Computed values

With r2SCAN, we obtain for CWZr in P3m1, #156 a minimum optical phonon frequency ω_min at the Γ point (imaginary modes negative) of 134.0 cm^-1.